Simulation summary

PBEsol+DMFT run on Co2Cu3Zr3 (P-62m), -1.5% [0001] uniaxial strain finished: Sommerfeld coefficient γ = 20.560 mJ/(mol K²)
r2SCAN run on Ag8AlIn2 (C2/m) finished: ΔE_hull = 38 meV per atom, E_coh per atom = 2.87 eV/atom, DOS at the Fermi level = 0.25 per eV per atom, Sommerfeld constant without mass enhancement = 6.6 mJ/(mol K²), density = 9.15 g/cm3
PBEsol+DMFT run on IrNiPt2Ta2Zn2 (C222), under biaxial strain of -1.6% in the (001) plane finished: Sommerfeld coefficient γ = 17.424 mJ/(mol K²)
r2SCAN run on BaFScSe2 (P4/mmm) finished: vibrational entropy at 50 K = 24.5 J/(mol K), vibrational entropy at 100 K = 69.5 J/(mol K), vibrational entropy at 200 K = 137.5 J/(mol K), vibrational entropy at 298 K = 183.0 J/(mol K), vibrational entropy at 600 K = 267.0 J/(mol K), vibrational entropy at 1000 K = 330.0 J/(mol K)
r2SCAN run on Ca3Al2Si2 (Immm) finished: constant-volume heat capacity (Cv, 50 K) = 34.3 J/(mol K), constant-volume heat capacity (Cv, 100 K) = 94.5 J/(mol K), constant-volume heat capacity (Cv, 200 K) = 143.5 J/(mol K), constant-volume heat capacity (Cv, 298 K) = 158.9 J/(mol K), constant-volume heat capacity (Cv, 600 K) = 170.1 J/(mol K), constant-volume heat capacity (Cv, 1000 K) = 172.9 J/(mol K)
r2SCAN+rVV10 run on BaAgZnBi2 (I-4m2) finished: ΔE_hull = 95 meV per atom, E_coh per atom = 2.85 eV/atom, DOS at the Fermi level = 0.35 per eV per atom, Sommerfeld constant without mass enhancement = 4.15 mJ/(mol K²), density = 8.37 g/cm3, heat of formation with spin-orbit effects included = -0.417 eV/atom
r2SCAN run on Ga3GeLa2 (Fmmm) finished: ΔE_hull = 0.0 meV per atom, E_coh per atom = 4.23 eV/atom, DOS at the Fermi level = 0.36 per eV per atom, Sommerfeld constant without mass enhancement = 5.16 mJ/(mol K²), density = 6.59 g/cm3
r2SCAN run on MnSe5Zn4 (Cm) finished: vibrational entropy at 50 K = 50 J/(mol K), vibrational entropy at 100 K = 136 J/(mol K), vibrational entropy at 200 K = 274 J/(mol K), vibrational entropy at 298 K = 366 J/(mol K), vibrational entropy at 600 K = 535 J/(mol K), vibrational entropy at 1000 K = 661 J/(mol K)
r2SCAN+U run on CoHO5PZn (P-1) finished: constant-volume heat capacity (Cv, 50 K) = 23.4 J/(mol K), constant-volume heat capacity (Cv, 100 K) = 61.2 J/(mol K), constant-volume heat capacity (Cv, 200 K) = 113.4 J/(mol K), constant-volume heat capacity (Cv, 298 K) = 144.9 J/(mol K), constant-volume heat capacity (Cv, 600 K) = 189.0 J/(mol K), constant-volume heat capacity (Cv, 1000 K) = 206.1 J/(mol K)
r2SCAN run on amorphous Si56W44 (remark: a learned potential made the glass) finished: vibrational entropy at 300 K = 3.37 k_B per atom, zero-point energy (ZPE) = 43.5 meV per atom
r2SCAN, harmonic, at constant volume run on B3InO6 (C2) finished: harmonic heat capacity CV at 298 K (r2SCAN) = 138 J/(mol K)
r2SCAN run on Au4TaTi (P4/mmm) finished: ΔE_hull = 69 meV per atom, E_coh per atom = 4.62 eV/atom, DOS at the Fermi level = 0.62 per eV per atom, Sommerfeld constant without mass enhancement = 8.76 mJ/(mol K²), density = 16.28 g/cm3, heat of formation with spin-orbit effects included = -0.254 eV/atom